Task: estimate the r²SCAN+rVV10 result for Fe(110) deposited on Li2O(111) (remark: this method failed a lab check: work of separation).
Answer: ideal work of separation 0.646 J/m²

Task: estimate the r²SCAN+rVV10 result for Sc2C(0001) deposited on Pt(111).
Answer: ideal work of separation 5.23 J/m², shortest interfacial contact distance 2.55 Å and contact potential across the interface -1.44 eV

Q: What does r²SCAN+rVV10 give for KBr(100) deposited on cubic GaN(110)?
A: The ideal work of separation is 0.649 J/m², the shortest interfacial contact distance is 2.69 Å and the interface dipole is -1.72 eV.

Task: estimate the r²SCAN+rVV10 result for the interface between CuPd(110) and YF3(111) (β-YF3 type) (remark: this method failed a lab check: a work of adhesion's change between two substrates).
Answer: ideal work of separation 0.63 J/m², min(W_sep, 2γ_metal) 0.63 J/m² and contact angle 132 °

Task: estimate the r²SCAN+rVV10 result for P63/mmc Lu(10-10) on C2/c SrGa4O7(110) (remark: this method failed a lab check: work of separation).
Answer: ideal work of separation 3.01 J/m²

Task: estimate the r²SCAN+rVV10 result for P42/n Hf3Ge(110) on P42/mnm RuO2(100).
Answer: ideal work of separation 6.30 J/m², shortest interfacial contact distance 1.99 Å and contact potential across the interface -1.88 eV

Q: What does r²SCAN+rVV10 give for ferroelectric orthorhombic ZrO2(100) deposited on SrO(100)?
A: The ideal work of separation is 1.37 J/m², the shortest interfacial contact distance is 2.18 Å and the interface dipole is 2.84 eV.

Task: estimate the r²SCAN+rVV10 result for Pm-3m PdCu3(100) on F-43m CuI(100), fit 2 (remark: this method failed a lab check: work of separation).
Answer: ideal work of separation 1.39 J/m²

Task: estimate the r²SCAN+rVV10 result for Pnma GaO2H(100) on Pm-3m LaAlO3(110).
Answer: ideal work of separation 1.76 J/m², shortest interfacial contact distance 1.87 Å and interface dipole 0.34 eV

Task: estimate the r²SCAN+rVV10 result for AgAlTe2(110) deposited on BaMg2P2(0001), lattice match 2.
Answer: ideal work of separation 0.599 J/m², shortest interfacial contact distance 2.36 Å and interface dipole 1.33 eV

Task: estimate the r²SCAN+rVV10 result for Lu2Ti2O7(110) deposited on Y2Ti2O7(110).
Answer: ideal work of separation 2.70 J/m², shortest interfacial contact distance 1.93 Å and interface dipole 0.278 eV

Task: estimate the r²SCAN+rVV10 result for P63/mmc Tm(0001) on R-3m PtCoO2(0001), fit 4.
Answer: ideal work of separation 6.47 J/m², shortest interfacial contact distance 2.44 Å and contact potential across the interface -2.05 eV

Task: estimate the r²SCAN+rVV10 result for P-1 Te3SeO8(001) on P-4m2 InGaP2(100) [zincblende (110)].
Answer: ideal work of separation 0.33 J/m², shortest interfacial contact distance 1.92 Å and interface dipole -0.52 eV

Q: What does r²SCAN+rVV10 give for RbPrSe2(0001) deposited on SrCaSn(001)?
A: The ideal work of separation is 0.58 J/m², the shortest interfacial contact distance is 3.08 Å and the interface dipole is -3.06 eV.

Task: estimate the r²SCAN+rVV10 result for ScAs(100) deposited on SrO2(001) (remark: this method failed a lab check: work of separation).
Answer: ideal work of separation 0.93 J/m²

Q: What does r²SCAN+rVV10 give for Rh(001) on CaWO4(001) (scheelite structure) (remark: this method failed a lab check: a work of adhesion's change between two substrates)?
A: The ideal work of separation is 1.01 J/m², the min(W_sep, 2γ_metal) is 1.01 J/m² and the contact angle is 132 °.

Task: estimate the r²SCAN+rVV10 result for Pm-3m NbIr3(110) on P-4m2 Si3Ge(112) [diamond structure (110)] (remark: this method failed a lab check: work of separation).
Answer: ideal work of separation 4.77 J/m²

Task: estimate the r²SCAN+rVV10 result for As(0001) deposited on TaNi2(110).
Answer: ideal work of separation 1.97 J/m², shortest interfacial contact distance 2.31 Å and contact potential across the interface -0.19 eV

Task: estimate the r²SCAN+rVV10 result for GdTaO4(001) deposited on Sb2Te3(0001).
Answer: ideal work of separation 0.35 J/m², shortest interfacial contact distance 3.12 Å and interface dipole 0.33 eV

Q: What does r²SCAN+rVV10 give for KH(100) deposited on tetragonal BaTiO3(100)?
A: The ideal work of separation is 1.83 J/m², the shortest interfacial contact distance is 1.95 Å and the interface dipole is -2.50 eV.

Q: What does r²SCAN+rVV10 give for FeCo(110) deposited on LaFeO3(100) (remark: this method failed a lab check: work of separation)?
A: The ideal work of separation is 1.91 J/m².

Task: estimate the r²SCAN+rVV10 result for SiC(111)A [F-43m] deposited on cubic GaN(111)B, lattice match 4.
Answer: work of separation W_sep 7.09 J/m², shortest interfacial contact distance 1.82 Å and interface dipole 1.17 eV

Q: What does r²SCAN+rVV10 give for Fm-3m NdS(100) on Pm-3m LiTl(110)?
A: The ideal work of separation is 0.859 J/m², the shortest interfacial contact distance is 2.51 Å and the contact potential across the interface is -1.23 eV.

Q: What does r²SCAN+rVV10 give for the interface between K(110) and ZrN(001) (rock salt type)?
A: The ideal work of separation is 0.44 J/m², the min(W_sep, 2γ_metal) is 0.26 J/m², the contact angle is 0 ° and the film–substrate separation is 3.25 Å.

Task: estimate the r²SCAN+rVV10 result for R-3 MgPSe3(0001) on Fm-3m Mg2Sn(111).
Answer: ideal work of separation 0.421 J/m², shortest interfacial contact distance 2.63 Å and interface dipole 0.954 eV

Task: estimate the r²SCAN+rVV10 result for hexagonal NbN(10-10) deposited on MgGeO3(110) (remark: this method failed a lab check: work of separation).
Answer: ideal work of separation 0.75 J/m²

Task: estimate the r²SCAN+rVV10 result for PdCoO2(0001) deposited on Li(111), lattice match 2.
Answer: ideal work of separation 5.47 J/m², shortest interfacial contact distance 1.92 Å and contact potential across the interface 4.98 eV

Q: What does r²SCAN+rVV10 give for CaSc2O4(001) deposited on CdTe(110)?
A: The ideal work of separation is 0.56 J/m², the shortest interfacial contact distance is 2.19 Å and the interface dipole is -0.53 eV.

Task: estimate the r²SCAN+rVV10 result for In2Ge2O7(010) deposited on Sb2Te2Se(0001).
Answer: ideal work of separation 0.47 J/m², shortest interfacial contact distance 2.94 Å and interface dipole 0.90 eV

Task: estimate the r²SCAN+rVV10 result for tetragonal ZrO2(001) deposited on Sn2S3(001).
Answer: ideal work of separation 0.546 J/m², shortest interfacial contact distance 2.32 Å and interface dipole -0.0376 eV

Q: What does r²SCAN+rVV10 give for LiCl(100) deposited on orthorhombic CsPbBr3(010)?
A: The ideal work of separation is 0.299 J/m², the shortest interfacial contact distance is 2.74 Å and the interface dipole is -0.162 eV.

Task: estimate the r²SCAN+rVV10 result for PtSn(10-11) deposited on TaNi2(112).
Answer: ideal work of separation 3.81 J/m², shortest interfacial contact distance 2.55 Å and contact potential across the interface 0.95 eV